r²SCAN+rVV10 run on monoclinic Ba3B2S6 in No. 15, for T = 300 K finished: third- to second-order force ratio F3/F2 in percent at classical thermal displacements = 17, four-phonon scattering as a percentage of all scattering of heat-carrying phonons = 7, coherence contribution to lattice thermal conductivity in percent = 9